When BaLa4Cu4FeO13 in P4/m is calculated with r²SCAN+U, harmonic, the lowest vibrational frequency among modes that double the unit cell (r2SCAN with Hubbard U, negative for an unstable mode) is -482 cm-1, the max. phonon frequency at q = 0 (r2SCAN+U, without NAC) is 660 cm-1, the largest imaginary phonon frequency (r2SCAN+U, reported as negative, 0 if none) is -482 cm-1, the softest zone-centre optic mode frequency (r²SCAN+U, negative when imaginary) is 53 cm-1 and the phonon ω_max (r2SCAN+U) is 707 cm-1.